formula  space group  functional  remark  result
orthorhombic Al4P3As  Amm2  GFN1-xTB (tight binding)  -  cell volume 342.7 Å³; number of formula units Z 2
cubic IrF3  Pm-3m  HSE  -  cell volume (Z = 1) 63.84 Å³; volume per atom 15.96 Å³
tetragonal BaAu2P4  I4/mmm  HSE  -  unit cell volume 303.0 Å³; number of atoms in the cell 14
tetragonal Ga2PSb  P-4m2  GGA-PBE  -  volume of the conventional unit cell (4 atoms) 100.6 Å³
orthorhombic MgGeO2  Amm2  rev-vdW-DF2  -  cell volume (8 atoms) 94.53 Å³
tetragonal Ba2FeNbO6  P4/mmm  PET-OMat-S (machine-learned potential)  not the ground state  unit cell volume (10 atoms) 139.8 Å³; volume per atom 13.98 Å³
cubic PdFe  Pm-3m  LDA  not the ground state  cell volume V (Z = 1) 26.09 Å³
hexagonal ZnY6Ag  P-6m2  SevenNet-l3i5 (machine-learned potential)  -  unit cell volume 218.8 Å³; number of formula units Z 1
Mg2Y2O5  P63/mmc  r²SCAN  -  cell volume V 254.9 Å³; number of formula units Z 2
cubic Li2CdZn  F-43m  r2SCAN+rVV10  -  unit cell volume 257.4 Å³; number of formula units Z 4
tetragonal Ba3LaTl4  P4/mmm  r²SCAN  -  cell volume (Z = 1) 293.9 Å³
tetragonal Zr2CN  P4/mmm  r²SCAN  -  volume of the conventional unit cell 50.22 Å³; number of atoms in the cell 4
hexagonal LaY3  P-6m2  r²SCAN  -  volume of the unit cell (4 atoms) 138.7 Å³
trigonal LaCu4PO  P-3  r2SCAN+rVV10  -  unit cell volume 204.7 Å³; number of formula units Z 2
tetragonal K2NaVO8  I-42m  r²SCAN  -  volume of the unit cell (24 atoms) 316.0 Å³
cubic KF  Fm-3m  HSE  -  volume of the conventional unit cell 154.8 Å³; number of formula units Z 4
tetragonal Ti3BC3  P4/mmm  HSE  -  cell volume (Z = 1) 68.36 Å³; volume per atom 9.765 Å³
monoclinic CdZn3Te4  Pm  HSEsol  -  volume of the unit cell 235.2 Å³; number of formula units Z 1
orthorhombic AuP2O6  Pbam  r²SCAN  -  cell volume V 269.1 Å³; number of atoms in the cell 18
Ba6Mn2PdTe3O18  P-3m1  r2SCAN+U  -  cell volume V 434.1 Å³; number of formula units Z 1
tetragonal Ga3Sb(NO2)4(NO3)16  I-4  HSE06+D3  -  volume of the unit cell 2146 Å³; number of formula units Z 2
orthorhombic NbTaRuCo5  Pmm2  GGA-PBEsol  -  cell volume V (8 atoms) 96.20 Å³; volume per atom 12.02 Å³
1T-HfS2  P-3m1  r2SCAN+rVV10  -  conventional cell volume 66.74 Å³; number of formula units Z 1
Co2ClF5  C2  r²SCAN  -  unit cell volume 217.8 Å³; number of atoms in the cell 16; volume per atom 13.61 Å³